First-principles data

Task: estimate the SevenNet-0 (machine-learned potential) result for the (0001) facet of rhombohedral cobalt(III) selenide (R-3c) (7.7 Å thick film).
Answer: surface energy 0.24 J/m2

Task: estimate the DFT-r2SCAN result for the (11-20) facet of rhombohedral Fe6LaNaPt2Sb24 (R-3) (nonmagnetic calculation) (remark: may be polar).
Answer: surface energy 1.00 J/m2

Q: What does DFT-r2SCAN give for the (001) surface of CeHf7O16 (P1)?
A: The surface energy is 1.51 J/m2.

Q: What does DFT-r2SCAN give for the (10-11) facet of rhombohedral Be3Cs11F13Ge4 (R3)?
A: The surface energy is 0.18 J/m2.

Q: What does DFT-PBEsol give for the (310) facet of monoclinic C2Hf3O (C2/m)?
A: The surface energy is 1.86 J/m2.

Q: What does DFT-r2SCAN give for the (210) facet of cubic antiperovskite AsNSr3 (remark: may be polar)?
A: The surface energy is 0.81 J/m2.

Q: What does DFT-PBEsol give for the (10-14) facet of rhombohedral C2TiW (R-3m)?
A: The surface energy is 2.84 J/m2.

Task: estimate the DFT-r2SCAN result for the (100) facet of tetragonal CuLi2Se4Ta (P-42m) (remark: may be polar).
Answer: surface energy 0.48 J/m2

Task: estimate the DFT-r2SCAN result for the (10-11) facet of rhombohedral Cu2MgZn4 (R-3m) (10.8 Å thick film) (remark: doubtful: the cells may differ in a second way, such as a distortion that only some of them made, so their differences needn't come from the stated change).
Answer: surface energy 0.99 J/m2

Q: What does DFT-r2SCAN give for the (111) facet of monoclinic hafnium oxide?
A: The surface energy is 1.47 J/m2.

Q: What does DFT-r2SCAN give for the (11-21) facet of trigonal AgInMg2O4 (P-3m1)?
A: The surface energy is 1.45 J/m2.

Q: What does r2SCAN+U give for the (110) facet of inverse spinel nickel aluminate (Imma)?
A: The surface energy is 1.48 J/m2.

Q: What does DFT-r2SCAN give for the (11-26) facet of rhombohedral BPSi2 (R3m)?
A: The surface energy is 1.03 J/m2.

Task: estimate the DFT-r2SCAN result for the (100) facet of orthorhombic LaNO2Tc (Pnma).
Answer: surface energy 1.34 J/m2

Q: What does r2SCAN+rVV10 give for the (110) surface of PH4Br (P4/nmm)?
A: The surface energy is 0.40 J/m2.

Q: What does r2SCAN+rVV10 give for the (100) facet of cubic Cd3OTi3 (Fd-3m) (remark: perhaps lowered by a distortion)?
A: The surface energy is 1.22 J/m2.